DFT results

CsCl-type HoRh; PBE0; unit cell volume: 38.72 Å³; number of atoms in the cell: 2; volume per atom: 19.36 Å³
potassium calcium hydride (K2CaH4) [I4/mmm, no. 139]; HSE06; unit cell volume: 276.0 Å³; number of atoms in the cell: 14; volume per atom: 19.71 Å³
lithium niobium bismuth oxide (Li2NbBiO6) [R3, no. 146]; PBEsol; unit cell volume (hexagonal axes, Z = 3): 354.5 Å³
cesium tin lead iodide (Cs4Sn3PbI12) [Im-3m, no. 229]; PBEsol; unit cell volume: 1893 Å³; number of atoms in the cell: 40
barium palladium germanide (BaPd2Ge) [R-3m, no. 166]; LDA; unit cell volume (hexagonal axes, 12 atoms): 265.9 Å³
HfSi2GeO8 [Cm, no. 8]; PBE; unit cell volume: 256.0 Å³; number of atoms in the cell: 24
scandium indium gallium nitride (Sc3In2GaN6) [C2/m, no. 12]; PET-OMAD-S (machine-learned potential); unit cell volume (24 atoms): 273.6 Å³
CsLiO2 [Cmcm]; r2SCAN; unit cell volume (16 atoms): 342.2 Å³
Ga2Sb2Te5 [P-3m1]; LDA; unit cell volume: 248.6 Å³; number of formula units Z: 1
VZrCN [R-3m]; MACE-MPA-0 (machine-learned potential); unit cell volume (hexagonal axes): 259.9 Å³; number of formula units Z: 6
sodium calcium uranium selenide (Na2CaUSe4) [P2/m, no. 10]; r²SCAN+rVV10; unit cell volume: 206.6 Å³; number of atoms in the cell: 8
cesium barium bromide (CsBaBr3) [Pnma, no. 62]; r²SCAN+rVV10; unit cell volume (Z = 4): 879.6 Å³
barium gadolinium oxide (Ba2GdO4) [I4/mmm, no. 139]; r2SCAN; unit cell volume (14 atoms): 259.3 Å³
SrPdPO6 [P312]; r2SCAN; unit cell volume: 111.8 Å³; number of formula units Z: 1
Sr2Sb [I4/mmm]; rev-vdW-DF2; unit cell volume: 440.4 Å³; number of atoms in the cell: 12; volume per atom: 36.70 Å³
LuIn3 [Pm-3m]; PBEsol; unit cell volume: 92.77 Å³; number of atoms in the cell: 4
Ni4Bi2Sb2AsP3 [P1, no. 1]; PBEsol; unit cell volume: 207.0 Å³; number of atoms in the cell: 12
SnGeSe4 [P2_1/c, no. 14]; PET-OMat-S (machine-learned potential); unit cell volume: 332.1 Å³; number of atoms in the cell: 12; volume per atom: 27.68 Å³
Ba2SnTe3 [P-3m1]; LDA; unit cell volume: 222.5 Å³; number of atoms in the cell: 6; volume per atom: 37.09 Å³
RbLi2ScP2 [P-3m1]; PBEsol; unit cell volume: 121.6 Å³; number of atoms in the cell: 6
BaNdZn3GaO7 [P63mc]; r2SCAN; unit cell volume: 375.2 Å³; number of atoms in the cell: 26
strontium ruthenium cobalt silicide (Sr2RuCoSi2) [P-4m2, no. 115]; r²SCAN-L; unit cell volume (Z = 1): 144.4 Å³
MgCuAs [R3]; r2SCAN; unit cell volume (hexagonal axes, Z = 9): 507.3 Å³; volume per atom: 18.79 Å³
intermetallic HfMoGa [I4mm, no. 107]; vdW-DF3-opt2; unit cell volume (6 atoms): 102.5 Å³
intermetallic LiZrRhPb [F-43m, no. 216]; r2SCAN; unit cell volume (Z = 4): 277.7 Å³
Hf2InC MAX phase; r²SCAN+D3; unit cell volume (8 atoms): 139.0 Å³; volume per atom: 17.37 Å³
tantalum zinc silicide (Ta2ZnSi) [Pmmm, no. 47]; PBEsol; unit cell volume (4 atoms): 61.39 Å³
As2TeSeBr2 [Pm]; r²SCAN+rVV10; unit cell volume (Z = 1): 168.2 Å³; volume per atom: 28.04 Å³
molybdenum chromium oxide (MoCrO4) [Cmmm, no. 65]; PBE (remark: doubtful: the cell's symmetry or starting geometry may have kept it from a lower structure); unit cell volume (12 atoms): 126.2 Å³
K2GeTe4 [P2_1/c, no. 14]; r2SCAN; unit cell volume: 1078 Å³; number of formula units Z: 4; volume per atom: 38.49 Å³
K2TeCl4I2 [I4/m]; PBEsol; unit cell volume: 604.9 Å³; number of formula units Z: 2; volume per atom: 33.61 Å³
aluminum gallium nitride (AlGa3N4) [P-43m, no. 215]; PBEsol; unit cell volume (8 atoms): 89.10 Å³